DFT results

r²SCAN+rVV10 shifted to the HSE06 gap predicts that Tl2SnClF5 (I4mm) has an ordinary index no at 589 nm (E ⊥ c) of 1.81 and a RI at 589 nm (along c) of 1.80.
DFT-r2SCAN predicts that RbBe2B2O4(BO3) (Pmn21) has a highest LO frequency of the IR-active modes of 1581 1/cm.
DFT-r2SCAN gives AgHfMgSc (P4mm) an average atomic basin volume of scandium from Bader analysis of 12.9 Å³, an average atomic basin volume of magnesium from Bader analysis of 7.8 Å³, an average atomic basin volume of hafnium from Bader analysis of 33.8 Å³ and an average atomic basin volume of silver from Bader analysis of 28.8 Å³.
r²SCAN+rVV10 with HSE06 band edges predicts that a missing silicon atom in Ag2SiTe3 (Cc) has a (0/1-) charge transition level above the VBM of 0.35 eV, a (0/1-) charge transition level below the CBM of 0.76 eV, a (1-/2-) charge transition level above the VBM of 0.48 eV and a (1-/2-) charge transition level below the CBM of 0.63 eV.
r²SCAN+U predicts that VMnMgF6 (P42nm) has a Mg RMS displacement per axis at 298 K of 0.084 Å, a Mn RMS displacement per axis at 298 K of 0.087 Å, a V RMS displacement per axis at 298 K of 0.077 Å and a F RMS displacement per axis at 298 K of 0.107 Å.
DFT-r2SCAN gives O on C's site next to Ti on Si's site in 4H-SiC (P63mc) a binding energy (O(C)^{2+} + Ti(Si)^{0} -> (O(C)–Ti(Si))^{2+}, > 0 is attractive) of 0.89 eV, a binding energy (O(C)^{1+} + Ti(Si)^{0} -> (O(C)–Ti(Si))^{1+}, > 0 is attractive) of 1.21 eV, a binding energy (O(C)^{0} + Ti(Si)^{0} -> (O(C)–Ti(Si))^{0}, > 0 is attractive) of 1.49 eV and a binding energy (O(C)^{0} + Ti(Si)^{1-} -> (O(C)–Ti(Si))^{1-}, > 0 is attractive) of 1.91 eV.
r²SCAN+rVV10 gives CmBrCl2 (Pm) a magnitude of the Cm spin magnetic moment with spin-orbit coupling of 6.60 μ_B.
DFT-r2SCAN gives LaCu6Ge2 (P4/mmm) an average atomic basin volume of lanthanum from Bader analysis of 21.5 Å³, an average atomic basin volume of copper from Bader analysis of 12.9 Å³ and an average atomic basin volume of germanium from Bader analysis of 19.1 Å³.
r²SCAN+rVV10 with HSE06 band edges gives a film of monoclinic HfSe3 (10-1) on cubic Cu2O (110), coincidence cell 2 a VBO (HfSe3 relative to Cu2O) of 0.447 eV and a CBO (HfSe3 relative to Cu2O) of -0.679 eV.
r²SCAN+rVV10 gives C10H12AgN5O3 (C2/c) an E_hull of 309 meV atom⁻¹, a cohesive energy per atom of 4.67 eV/atom and a calculated density of 1.94 g/cm^3.
DFT-PBEsol predicts that Ti2Sn (P63/mmc) (-2.4% biaxial strain in the (10-10) plane) has an electronic density of states near the Fermi level (within about 0.2 eV) of 0.596 states/eV per atom, a strain energy of 16.25 meV atom⁻¹ and a ⟨σ∥⟩ (tension positive) of -6.314 GPa.
DFT-r2SCAN gives W2CuYbO8 (P2/c) a size of the spin moment per ytterbium atom with spin-orbit interaction included of 0.59 μ_B, a size of the spin moment per copper atom with spin-orbit interaction included of 0.25 μ_B and a net spin moment μS from a spin-orbit calculation of 0.89 μB per formula unit.
DFT-r2SCAN predicts that RbLiTeO3·2H2O (P1) has an effective mass of electrons of 1.00 m_e.
r²SCAN with HSE06 band edges predicts that hydrogen in an interstitial position in ordered Ga1.5Al0.5O3 (R-3) (in the growth regime where the defect forms most readily) has a formation energy E_f of the defect with charge +1 for a Fermi level at the top of the valence band of -1.92 eV and a formation energy E_f of the defect with charge -1 for a Fermi level at the top of the valence band of 7.86 eV.
DFT-r2SCAN predicts that ordered Mg0.25Cd0.75NbBi (Amm2) (constrained to the MgCd3Hf4Bi4 lattice) has a calculated electronic band gap of 0.00 eV.
DFT-r2SCAN predicts that Ca2Rh4CuSb3 (P-4m2) has a shear modulus of elasticity of 29.4 GPa, a modulus of elasticity in tension of 81.3 GPa, a transverse contraction ratio of 0.38, a calculated density of 7.66 g/cm^3, a bulk modulus B of 111 GPa and a universal anisotropy index (5G_V/GR + KV/KR − 6) of 0.46.
DFT-r2SCAN gives Ir3RhK4S8 (R-3m) an effective mass of electrons in the (001) plane of 0.46 m_e and an effective mass of electrons along the crystallographic c axis of 1.1 m_e.
DFT-r2SCAN predicts that BaSrB2Se5 (P1) has a total (electronic + ionic) dielectric constant of 8.4.
an optimally tuned hybrid with spin-orbit coupling gives Y2Si4CN6 (P21/c) a calculated electronic band gap of 4.81 eV.
DFT-r2SCAN gives PuCuSrSe4 (P21/m) a calculated Eg (with SOC) of 0.00 eV.
DFT-r2SCAN gives Ca3Pt2In (Immm) a mean net atomic charge of Ca from Bader analysis of 1.35 e, a mean net atomic charge of Pt from Bader analysis of -1.85 e and a mean net atomic charge of In from Bader analysis of -0.34 e.
r²SCAN+rVV10 gives Ta3S2 (I4/mmm) a total DOS at the Fermi energy calculated with SOC of 0.43 per eV per atom and an E_coh with spin-orbit coupling of 6.71 eV/atom.
HSE06 with spin–orbit coupling predicts that electron carriers in ordered Mg0.75Zn0.25O (Cm) has a thermopower S with 1e+18 carriers/cm³ at room temperature of -355 μV K⁻¹, a thermopower S with 1e+19 carriers/cm³ at room temperature of -170 μV K⁻¹ and a thermopower S with 1e+20 carriers/cm³ at room temperature of -48 μV K⁻¹.
r²SCAN+rVV10 with HSE06 band edges gives a film of cubic CaF2 (111) on cubic SrTiO3 (100), coincidence cell 3 a VBO (CaF2 relative to SrTiO3) of -2.89 eV and a CBO (CaF2 relative to SrTiO3) of 3.27 eV.